Calculations on positive charge carriers (holes) in ordered Mg<sub>0.25</sub>Cd<sub>0.75</sub>Te (I-42m) with r2SCAN with spin–orbit coupling yield a Seebeck coefficient at 900 K (doping 1e+18 per cm³) of 646 μV/K, a Seebeck coefficient at 900 K (doping 1e+19 per cm³) of 448 μV/K, a Seebeck coefficient at 900 K (doping 1e+20 per cm³) of 256 μV/K and a Seebeck coefficient at 900 K (doping 1e+21 per cm³) of 103 μV/K.
With r2SCAN with spin–orbit coupling, we obtain for positive charge carriers (holes) in SnSr<sub>2</sub>SeS<sub>3</sub> (Ama2) a Seebeck coefficient at 900 K (doping 1e+18 per cm³) of 719 μV/K, a Seebeck coefficient at 900 K (doping 1e+19 per cm³) of 520 μV/K, a Seebeck coefficient at 900 K (doping 1e+20 per cm³) of 323 μV/K and a Seebeck coefficient at 900 K (doping 1e+21 per cm³) of 132 μV/K.
Calculations on n-type carriers in SnCaBa<sub>2</sub>S<sub>4</sub> (P2/m) with r2SCAN with spin–orbit coupling yield a Seebeck coefficient at 900 K (doping 1e+18 per cm³) of -656 μV/K, a Seebeck coefficient at 900 K (doping 1e+19 per cm³) of -459 μV/K, a Seebeck coefficient at 900 K (doping 1e+20 per cm³) of -266 μV/K and a Seebeck coefficient at 900 K (doping 1e+21 per cm³) of -105 μV/K.
Calculations on n-type carriers in ordered GeTe<sub>0.75</sub>S<sub>0.25</sub> (P2/c) with r2SCAN with spin–orbit coupling (remark: The undoped crystal's own electrons and holes change the coefficient by 10 μV/K or more up to 10¹⁹ per cm³ at 600 K and up to 10²⁰ at 900 K, and the second set's often at heavier doping and lower temperature too. Those values, of which some even have their sign reversed, hang on the gap, and on giving electrons and holes the same relaxation time. r2SCAN usually makes a gap too narrow. HSE06 gives these bands a gap of 0.65 eV) yield a Seebeck coefficient at 900 K (doping 1e+18 per cm³) of 60 μV/K, a Seebeck coefficient at 900 K (doping 1e+19 per cm³) of -142 μV/K, a Seebeck coefficient at 900 K (doping 1e+20 per cm³) of -309 μV/K and a Seebeck coefficient at 900 K (doping 1e+21 per cm³) of -157 μV/K.
Calculations on n-type carriers in α-dicalcium pyrophosphate with HSE06 with spin–orbit coupling yield a Seebeck coefficient at 900 K (doping 1e+18 per cm³) of -548 μV/K, a Seebeck coefficient at 900 K (doping 1e+19 per cm³) of -352 μV/K and a Seebeck coefficient at 900 K (doping 1e+20 per cm³) of -166 μV/K.
Calculations on n-type carriers in anti-Ruddlesden–Popper Ba<sub>4</sub>As<sub>2</sub>O (I4/mmm) with HSE06 with spin–orbit coupling yield a Seebeck coefficient at 900 K (doping 1e+18 per cm³) of -495 μV/K, a Seebeck coefficient at 900 K (doping 1e+19 per cm³) of -301 μV/K and a Seebeck coefficient at 900 K (doping 1e+20 per cm³) of -130 μV/K.
With r2SCAN with spin–orbit coupling, we obtain for electrons in BaIn (Cmcm) (remark: The undoped crystal's own electrons and holes change the coefficient by 10 μV/K or more up to 10²¹ per cm³ at 300 K, up to 10²¹ at 600 K and up to 10²¹ at 900 K, and the second set's often at heavier doping and lower temperature too. Those values, of which some even have their sign reversed, hang on the overlap, and on giving electrons and holes the same relaxation time. r2SCAN can close a real gap. HSE06 gives these bands no gap) a Seebeck coefficient at 900 K (doping 1e+18 per cm³) of -12 μV/K, a Seebeck coefficient at 900 K (doping 1e+19 per cm³) of -12 μV/K, a Seebeck coefficient at 900 K (doping 1e+20 per cm³) of -14 μV/K and a Seebeck coefficient at 900 K (doping 1e+21 per cm³) of -29 μV/K.
With HSE06 with spin–orbit coupling, we obtain for positive charge carriers (holes) in sulphotsumoite (Bi<sub>3</sub>Te<sub>2</sub>S) a Seebeck coefficient at 900 K (doping 1e+21 per cm³) of 35 μV/K.
With r2SCAN with spin–orbit coupling, we obtain for positive charge carriers (holes) in tantalum(V) oxide (Pmma) a Seebeck coefficient at 900 K (doping 1e+18 per cm³) of 752 μV/K, a Seebeck coefficient at 900 K (doping 1e+19 per cm³) of 554 μV/K, a Seebeck coefficient at 900 K (doping 1e+20 per cm³) of 358 μV/K and a Seebeck coefficient at 900 K (doping 1e+21 per cm³) of 178 μV/K.
With r2SCAN with spin–orbit coupling, we obtain for holes in Zn3SeS2 (Cc) a Seebeck coefficient at 900 K (doping 1e+18 per cm³) of 719 μV/K, a Seebeck coefficient at 900 K (doping 1e+19 per cm³) of 522 μV/K, a Seebeck coefficient at 900 K (doping 1e+20 per cm³) of 327 μV/K and a Seebeck coefficient at 900 K (doping 1e+21 per cm³) of 153 μV/K.
With r2SCAN with spin–orbit coupling, we obtain for n-type carriers in strontium magnesium tungstate (I4/m) a Seebeck coefficient at 900 K (doping 1e+18 per cm³) of -809 μV/K, a Seebeck coefficient at 900 K (doping 1e+19 per cm³) of -610 μV/K, a Seebeck coefficient at 900 K (doping 1e+20 per cm³) of -412 μV/K and a Seebeck coefficient at 900 K (doping 1e+21 per cm³) of -215 μV/K.
Calculations on positive charge carriers (holes) in CdNa<sub>2</sub>Cl<sub>4</sub> (Pbam) with HSE06 with spin–orbit coupling yield a Seebeck coefficient at 900 K (doping 1e+18 per cm³) of 848 μV/K, a Seebeck coefficient at 900 K (doping 1e+19 per cm³) of 650 μV/K, a Seebeck coefficient at 900 K (doping 1e+20 per cm³) of 451 μV/K and a Seebeck coefficient at 900 K (doping 1e+21 per cm³) of 253 μV/K.
With r2SCAN with spin–orbit coupling, we obtain for electrons in Al2TeO6 (P42/mnm) a Seebeck coefficient at 900 K (doping 1e+18 per cm³) of -540 μV/K, a Seebeck coefficient at 900 K (doping 1e+19 per cm³) of -344 μV/K, a Seebeck coefficient at 900 K (doping 1e+20 per cm³) of -163 μV/K and a Seebeck coefficient at 900 K (doping 1e+21 per cm³) of -63 μV/K.
Calculations on n-type carriers in WNb<sub>2</sub>Ba<sub>4</sub>O<sub>12</sub> (R3m) with HSE06 with spin–orbit coupling yield a Seebeck coefficient at 900 K (doping 1e+18 per cm³) of -737 μV/K, a Seebeck coefficient at 900 K (doping 1e+19 per cm³) of -539 μV/K, a Seebeck coefficient at 900 K (doping 1e+20 per cm³) of -346 μV/K and a Seebeck coefficient at 900 K (doping 1e+21 per cm³) of -184 μV/K.
Calculations on positive charge carriers (holes) in GaInAg<sub>2</sub>O<sub>4</sub> (P-3m1) with r2SCAN with spin–orbit coupling (remark: The undoped crystal's own electrons and holes change the coefficient by 10 μV/K or more up to 10¹⁸ per cm³ at 600 K and up to 10¹⁹ at 900 K, and the second set's often at heavier doping and lower temperature too. Those values, of which some even have their sign reversed, hang on the gap, and on giving electrons and holes the same relaxation time. r2SCAN usually makes a gap too narrow. HSE06 gives these bands a gap of 1.74 eV) yield a Seebeck coefficient at 900 K (doping 1e+18 per cm³) of -115 μV/K, a Seebeck coefficient at 900 K (doping 1e+19 per cm³) of 562 μV/K, a Seebeck coefficient at 900 K (doping 1e+20 per cm³) of 454 μV/K and a Seebeck coefficient at 900 K (doping 1e+21 per cm³) of 255 μV/K.
With r2SCAN with spin–orbit coupling, we obtain for holes in CaZrO3 (R3c) a Seebeck coefficient at 900 K (doping 1e+18 per cm³) of 910 μV/K, a Seebeck coefficient at 900 K (doping 1e+19 per cm³) of 712 μV/K, a Seebeck coefficient at 900 K (doping 1e+20 per cm³) of 514 μV/K and a Seebeck coefficient at 900 K (doping 1e+21 per cm³) of 316 μV/K.
With HSE06 with spin–orbit coupling, we obtain for electrons in Ca6PtO8 (Fm-3m) a Seebeck coefficient at 900 K (doping 1e+18 per cm³) of -693 μV/K, a Seebeck coefficient at 900 K (doping 1e+19 per cm³) of -494 μV/K, a Seebeck coefficient at 900 K (doping 1e+20 per cm³) of -298 μV/K and a Seebeck coefficient at 900 K (doping 1e+21 per cm³) of -119 μV/K.
Calculations on positive charge carriers (holes) in Pt<sub>2</sub>BaS<sub>3</sub> (P4<sub>1</sub>2<sub>1</sub>2) with HSE06 with spin–orbit coupling yield a Seebeck coefficient at 900 K (doping 1e+18 per cm³) of 732 μV/K, a Seebeck coefficient at 900 K (doping 1e+19 per cm³) of 534 μV/K, a Seebeck coefficient at 900 K (doping 1e+20 per cm³) of 341 μV/K and a Seebeck coefficient at 900 K (doping 1e+21 per cm³) of 171 μV/K.
With r2SCAN with spin–orbit coupling, we obtain for n-type carriers in brownmillerite In<sub>2</sub>Sr<sub>2</sub>O<sub>5</sub> (Ima2) a Seebeck coefficient at 900 K (doping 1e+18 per cm³) of -495 μV/K, a Seebeck coefficient at 900 K (doping 1e+19 per cm³) of -299 μV/K and a Seebeck coefficient at 900 K (doping 1e+20 per cm³) of -127 μV/K.
With HSE06 with spin–orbit coupling, we obtain for n-type carriers in Ba<sub>2</sub>OTe (P4/nmm) a Seebeck coefficient at 900 K (doping 1e+18 per cm³) of -528 μV/K, a Seebeck coefficient at 900 K (doping 1e+19 per cm³) of -331 μV/K and a Seebeck coefficient at 900 K (doping 1e+20 per cm³) of -150 μV/K.
With HSE06 with spin–orbit coupling, we obtain for holes in ScGa3N4 (Cm) a Seebeck coefficient at 900 K (doping 1e+18 per cm³) of 807 μV/K, a Seebeck coefficient at 900 K (doping 1e+19 per cm³) of 609 μV/K, a Seebeck coefficient at 900 K (doping 1e+20 per cm³) of 411 μV/K and a Seebeck coefficient at 900 K (doping 1e+21 per cm³) of 216 μV/K.
With r2SCAN with spin–orbit coupling, we obtain for n-type carriers in ordered Hf<sub>0.875</sub>Zr<sub>0.125</sub>O<sub>2</sub> (P1) a Seebeck coefficient at 900 K (doping 1e+18 per cm³) of -796 μV/K, a Seebeck coefficient at 900 K (doping 1e+19 per cm³) of -597 μV/K, a Seebeck coefficient at 900 K (doping 1e+20 per cm³) of -399 μV/K and a Seebeck coefficient at 900 K (doping 1e+21 per cm³) of -203 μV/K.
Calculations on n-type carriers in PdCs<sub>2</sub>H<sub>4</sub> (P4<sub>2</sub>/mnm) with HSE06 with spin–orbit coupling yield a Seebeck coefficient at 900 K (doping 1e+18 per cm³) of -730 μV/K, a Seebeck coefficient at 900 K (doping 1e+19 per cm³) of -532 μV/K, a Seebeck coefficient at 900 K (doping 1e+20 per cm³) of -336 μV/K and a Seebeck coefficient at 900 K (doping 1e+21 per cm³) of -155 μV/K.
With r2SCAN with spin–orbit coupling, we obtain for positive charge carriers (holes) in Cs<sub>2</sub>TeOF<sub>4</sub> (Cmcm) (remark: The holes are so heavy that they may hop rather than move in bands, which the calculation assumes) a Seebeck coefficient at 900 K (doping 1e+18 per cm³) of 899 μV/K, a Seebeck coefficient at 900 K (doping 1e+19 per cm³) of 701 μV/K, a Seebeck coefficient at 900 K (doping 1e+20 per cm³) of 502 μV/K and a Seebeck coefficient at 900 K (doping 1e+21 per cm³) of 302 μV/K.
Calculations on positive charge carriers (holes) in trititanic acid (C2/m) with r2SCAN with spin–orbit coupling (remark: The holes are so heavy that they may hop rather than move in bands, which the calculation assumes) yield a Seebeck coefficient at 900 K (doping 1e+18 per cm³) of 878 μV/K, a Seebeck coefficient at 900 K (doping 1e+19 per cm³) of 680 μV/K, a Seebeck coefficient at 900 K (doping 1e+20 per cm³) of 482 μV/K and a Seebeck coefficient at 900 K (doping 1e+21 per cm³) of 284 μV/K.
Calculations on holes in MgCdSe2 (Cm) with r2SCAN with spin–orbit coupling yield a Seebeck coefficient at 900 K (doping 1e+18 per cm³) of 713 μV/K, a Seebeck coefficient at 900 K (doping 1e+19 per cm³) of 515 μV/K, a Seebeck coefficient at 900 K (doping 1e+20 per cm³) of 320 μV/K and a Seebeck coefficient at 900 K (doping 1e+21 per cm³) of 146 μV/K.
Calculations on positive charge carriers (holes) in cadmium orthosilicate (Fddd) with r2SCAN with spin–orbit coupling yield a Seebeck coefficient at 900 K (doping 1e+18 per cm³) of 885 μV/K, a Seebeck coefficient at 900 K (doping 1e+19 per cm³) of 686 μV/K, a Seebeck coefficient at 900 K (doping 1e+20 per cm³) of 488 μV/K and a Seebeck coefficient at 900 K (doping 1e+21 per cm³) of 292 μV/K.
With HSE06 with spin–orbit coupling, we obtain for holes in B2 TiOs (Pm-3m) a Seebeck coefficient at 900 K (doping 1e+18 per cm³) of 1 μV/K, a Seebeck coefficient at 900 K (doping 1e+19 per cm³) of 1 μV/K, a Seebeck coefficient at 900 K (doping 1e+20 per cm³) of 1 μV/K and a Seebeck coefficient at 900 K (doping 1e+21 per cm³) of 9 μV/K.
Calculations on positive charge carriers (holes) in Sc<sub>4</sub>O<sub>4</sub>Se<sub>3</sub> (Amm2) with HSE06 with spin–orbit coupling yield a Seebeck coefficient at 900 K (doping 1e+18 per cm³) of 668 μV/K, a Seebeck coefficient at 900 K (doping 1e+19 per cm³) of 471 μV/K, a Seebeck coefficient at 900 K (doping 1e+20 per cm³) of 275 μV/K and a Seebeck coefficient at 900 K (doping 1e+21 per cm³) of 103 μV/K.
Calculations on holes in Al5C3N (P63mc) with HSE06 with spin–orbit coupling yield a Seebeck coefficient at 900 K (doping 1e+18 per cm³) of 749 μV/K, a Seebeck coefficient at 900 K (doping 1e+19 per cm³) of 551 μV/K, a Seebeck coefficient at 900 K (doping 1e+20 per cm³) of 352 μV/K and a Seebeck coefficient at 900 K (doping 1e+21 per cm³) of 151 μV/K.
With HSE06 with spin–orbit coupling, we obtain for n-type carriers in C<sub>16</sub>H<sub>16</sub>N<sub>2</sub>O<sub>10</sub>Zn (P1) a Seebeck coefficient at 900 K (doping 1e+18 per cm³) of -713 μV/K, a Seebeck coefficient at 900 K (doping 1e+19 per cm³) of -514 μV/K, a Seebeck coefficient at 900 K (doping 1e+20 per cm³) of -316 μV/K and a Seebeck coefficient at 900 K (doping 1e+21 per cm³) of -111 μV/K.
Calculations on n-type carriers in La<sub>3</sub>AsS<sub>6</sub> (Cmc2<sub>1</sub>) with r2SCAN with spin–orbit coupling yield a Seebeck coefficient at 900 K (doping 1e+18 per cm³) of -742 μV/K, a Seebeck coefficient at 900 K (doping 1e+19 per cm³) of -544 μV/K, a Seebeck coefficient at 900 K (doping 1e+20 per cm³) of -346 μV/K and a Seebeck coefficient at 900 K (doping 1e+21 per cm³) of -150 μV/K.